Simulation summary

Within DFT-r2SCAN, intermetallic FeIr5Al4 (space group #123) is found to have an optical absorption per unit volume of a small spherical particle in water between 400 and 700 nm of 12 μm²/μm³ and an optical absorption per unit volume of a small spherical particle in water between 700 and 1350 nm of 5.6 μm²/μm³.
Within r2SCAN+rVV10, intermetallic Au2InBi2 (space group #194) is found to have an optical absorption per unit volume of a small spherical particle in water between 400 and 700 nm of 14 μm²/μm³ and an optical absorption per unit volume of a small spherical particle in water between 700 and 1350 nm of 3.1 μm²/μm³.
Within DFT-r2SCAN, intermetallic AuIn (space group #62) is found to have an optical absorption per unit volume of a small spherical particle in water between 400 and 700 nm of 8.8 μm²/μm³ and an optical absorption per unit volume of a small spherical particle in water between 700 and 1350 nm of 2.2 μm²/μm³.
Within DFT-r2SCAN, intermetallic Ti4Nb2Mo (space group #2) is found to have an optical absorption per unit volume of a small spherical particle in water between 400 and 700 nm of 13 μm²/μm³ and an optical absorption per unit volume of a small spherical particle in water between 700 and 1350 nm of 3.8 μm²/μm³.
intermetallic TmNiAl2 (space group #63) was studied in DFT-r2SCAN, where its optical absorption per unit volume of a small spherical particle in water between 400 and 700 nm equals 17 μm²/μm³ and its optical absorption per unit volume of a small spherical particle in water between 700 and 1350 nm equals 4.7 μm²/μm³.
Within r2SCAN+rVV10, the cesium thallium magnesium bromide Cs3Tl2MgBr9 (space group #164) is found to have an optical absorption per unit volume of a small spherical particle in water between 400 and 700 nm of 7.0 μm²/μm³ and an optical absorption per unit volume of a small spherical particle in water between 700 and 1350 nm of 7.4 μm²/μm³.
the neodymium platinum antimonide Nd3Pt7Sb4 (space group #12) was studied in DFT-r2SCAN, where its optical absorption per unit volume of a small spherical particle in water between 400 and 700 nm equals 13 μm²/μm³ and its optical absorption per unit volume of a small spherical particle in water between 700 and 1350 nm equals 5.8 μm²/μm³.
intermetallic Ta3VFe2 (space group #123) was studied in DFT-r2SCAN, where its optical absorption per unit volume of a small spherical particle in water between 400 and 700 nm equals 11 μm²/μm³ and its optical absorption per unit volume of a small spherical particle in water between 700 and 1350 nm equals 3.8 μm²/μm³.
Within DFT-r2SCAN, intermetallic ScCo (space group #221) is found to have an optical absorption per unit volume of a small spherical particle in water between 400 and 700 nm of 13 μm²/μm³ and an optical absorption per unit volume of a small spherical particle in water between 700 and 1350 nm of 4.6 μm²/μm³.
Within DFT-r2SCAN, intermetallic Pd2AlSn (space group #123) is found to have an optical absorption per unit volume of a small spherical particle in water between 400 and 700 nm of 21 μm²/μm³ and an optical absorption per unit volume of a small spherical particle in water between 700 and 1350 nm of 3.9 μm²/μm³.
Mg5Ni6Si (space group Immm) was studied in DFT-r2SCAN, where its optical absorption per unit volume of a small spherical particle in water between 400 and 700 nm equals 23 μm²/μm³ and its optical absorption per unit volume of a small spherical particle in water between 700 and 1350 nm equals 6.6 μm²/μm³.
intermetallic Sc3Pt2Ga3 (space group #189) was studied in DFT-r2SCAN, where its optical absorption per unit volume of a small spherical particle in water between 400 and 700 nm equals 18 μm²/μm³ and its optical absorption per unit volume of a small spherical particle in water between 700 and 1350 nm equals 3.6 μm²/μm³.
Within DFT-r2SCAN, the scandium zinc arsenide Sc6ZnAs2 (space group #189) is found to have an optical absorption per unit volume of a small spherical particle in water between 400 and 700 nm of 19 μm²/μm³ and an optical absorption per unit volume of a small spherical particle in water between 700 and 1350 nm of 5.0 μm²/μm³.
Within DFT-r2SCAN, Ti4VN4 (space group I4/m) is found to have an optical absorption per unit volume of a small spherical particle in water between 400 and 700 nm of 19 μm²/μm³ and an optical absorption per unit volume of a small spherical particle in water between 700 and 1350 nm of 4.3 μm²/μm³.
Within DFT-r2SCAN, intermetallic CuGaAl (space group #216) is found to have an optical absorption per unit volume of a small spherical particle in water between 400 and 700 nm of 11 μm²/μm³ and an optical absorption per unit volume of a small spherical particle in water between 700 and 1350 nm of 4.9 μm²/μm³.
Within DFT-r2SCAN, intermetallic LaAgGa2 (space group #63) is found to have an optical absorption per unit volume of a small spherical particle in water between 400 and 700 nm of 15 μm²/μm³ and an optical absorption per unit volume of a small spherical particle in water between 700 and 1350 nm of 4.3 μm²/μm³.
Within DFT-r2SCAN, intermetallic Ag2Al13 (space group #2) is found to have an optical absorption per unit volume of a small spherical particle in water between 400 and 700 nm of 4.4 μm²/μm³ and an optical absorption per unit volume of a small spherical particle in water between 700 and 1350 nm of 1.2 μm²/μm³.
AuGeS (space group #31) was studied in DFT-r2SCAN, where its optical absorption per unit volume of a small spherical particle in water between 400 and 700 nm equals 13 μm²/μm³ and its optical absorption per unit volume of a small spherical particle in water between 700 and 1350 nm equals 7.0 μm²/μm³.
Y3Pt3Ga8 (space group C2/m) was studied in DFT-r2SCAN, where its optical absorption per unit volume of a small spherical particle in water between 400 and 700 nm equals 14 μm²/μm³ and its optical absorption per unit volume of a small spherical particle in water between 700 and 1350 nm equals 3.9 μm²/μm³.
Within DFT-r2SCAN, intermetallic HfTa2Ir9 (space group #123) is found to have an optical absorption per unit volume of a small spherical particle in water between 400 and 700 nm of 6.4 μm²/μm³ and an optical absorption per unit volume of a small spherical particle in water between 700 and 1350 nm of 4.4 μm²/μm³.
La4Ge3 (space group I-43d) was studied in DFT-r2SCAN, where its optical absorption per unit volume of a small spherical particle in water between 400 and 700 nm equals 14 μm²/μm³ and its optical absorption per unit volume of a small spherical particle in water between 700 and 1350 nm equals 5.4 μm²/μm³.
intermetallic NbRhZn2 (space group #59) was studied in DFT-r2SCAN, where its optical absorption per unit volume of a small spherical particle in water between 400 and 700 nm equals 14 μm²/μm³ and its optical absorption per unit volume of a small spherical particle in water between 700 and 1350 nm equals 3.2 μm²/μm³.
Within DFT-r2SCAN, the yttrium platinum indium silicide Y2Pt4InSi3 (space group #115) is found to have an optical absorption per unit volume of a small spherical particle in water between 400 and 700 nm of 21 μm²/μm³ and an optical absorption per unit volume of a small spherical particle in water between 700 and 1350 nm of 8.0 μm²/μm³.
Within DFT-r2SCAN, intermetallic CoRh2Pt (space group #123) is found to have an optical absorption per unit volume of a small spherical particle in water between 400 and 700 nm of 8.9 μm²/μm³ and an optical absorption per unit volume of a small spherical particle in water between 700 and 1350 nm of 2.2 μm²/μm³.
Nb5Ir4Zn (space group P4/mmm) was studied in DFT-r2SCAN, where its optical absorption per unit volume of a small spherical particle in water between 400 and 700 nm equals 8.9 μm²/μm³ and its optical absorption per unit volume of a small spherical particle in water between 700 and 1350 nm equals 6.1 μm²/μm³.
the scandium iridium silicide Sc3Ir7Si4 (space group #12) was studied in DFT-r2SCAN, where its optical absorption per unit volume of a small spherical particle in water between 400 and 700 nm equals 13 μm²/μm³ and its optical absorption per unit volume of a small spherical particle in water between 700 and 1350 nm equals 4.4 μm²/μm³.
Sc6As2PSe3 (space group #12) was studied in DFT-r2SCAN, where its optical absorption per unit volume of a small spherical particle in water between 400 and 700 nm equals 12 μm²/μm³ and its optical absorption per unit volume of a small spherical particle in water between 700 and 1350 nm equals 16 μm²/μm³.
intermetallic Sc4Ni2PtCu (space group #166) was studied in DFT-r2SCAN, where its optical absorption per unit volume of a small spherical particle in water between 400 and 700 nm equals 24 μm²/μm³ and its optical absorption per unit volume of a small spherical particle in water between 700 and 1350 nm equals 7.6 μm²/μm³.
Within DFT-r2SCAN, intermetallic Zr2Cu2Au (space group #127) is found to have an optical absorption per unit volume of a small spherical particle in water between 400 and 700 nm of 14 μm²/μm³ and an optical absorption per unit volume of a small spherical particle in water between 700 and 1350 nm of 6.6 μm²/μm³.
Within DFT-r2SCAN, the niobium sulfide Nb3S4 (space group #176) is found to have an optical absorption per unit volume of a small spherical particle in water between 400 and 700 nm of 14 μm²/μm³ and an optical absorption per unit volume of a small spherical particle in water between 700 and 1350 nm of 4.3 μm²/μm³.
Ti4AuSiN2 (space group #187) was studied in DFT-r2SCAN, where its optical absorption per unit volume of a small spherical particle in water between 400 and 700 nm equals 16 μm²/μm³ and its optical absorption per unit volume of a small spherical particle in water between 700 and 1350 nm equals 4.3 μm²/μm³.
Within DFT-r2SCAN, intermetallic La4IrSn2 (space group #12) is found to have an optical absorption per unit volume of a small spherical particle in water between 400 and 700 nm of 15 μm²/μm³ and an optical absorption per unit volume of a small spherical particle in water between 700 and 1350 nm of 5.1 μm²/μm³.